First-principles data

Within r2SCAN+D3(BJ), AuPSe2 (space group P1) is found to have a unit-cell volume of 94.60 Å³ and a number of atoms in the cell of 4.
Within LDA, ordered KSn0.5Ge0.5O2 (space group C2) is found to have a unit-cell volume (16 atoms) of 253.3 Å³.
ZnGa5HfN7 (space group C222) was studied in r2SCAN, where its unit-cell volume equals 668.1 Å³, its number of formula units Z equals 4 and its volume per atom equals 11.93 Å³.
Ti3Au3Zn3Al2Ga (space group P-1) was studied in r2SCAN, where its unit-cell volume equals 374.5 Å³ and its number of formula units Z equals 2.